Computed values

1. Ti8Nb2Rh in C2/m: r²SCAN (remark: metallic, and in good metals electrons carry most of the heat) bulk over shear modulus 2.99, longitudinal sound speed 5.58 km/s, transverse sound speed 2.68 km/s, mean sound speed 3.02 km/s, Debye temperature 350 K, minimum lattice thermal conductivity 0.93 W/(m K)